formula  symmetry  system  method  remark  volume [Å³/atom]
BaPtRuGe₂  I4̄m2, tetragonal  -  DFT-r2SCAN  -  22
ScAgV₂O₇  C2, monoclinic  -0.8% uniaxial deformation along [100]  PET-OMat-S (machine-learned potential)  -  14
Mn3V(PO4)6  R3  -  r²SCAN+U  -  12
CrMn₂Ni  Fm3̄m, cubic  +3.6% (001) biaxial strain  DFT-PBEsol  doubtful  12